compound  space group  system  theory  result
Fe0.5In1.5O3  R-3c  random alloy  r²SCAN+U  formation energy -1.8 eV/atom
RbYTi2O6  P4/mmm  -  DFT (r2SCAN)  volume 15 Å³/atom